PBEsol+DMFT gives the (100) surface of YNiSiN in P4/nmm (5.4 Å film) an electronic heat capacity coefficient γ of 4.568 mJ/(mol K²).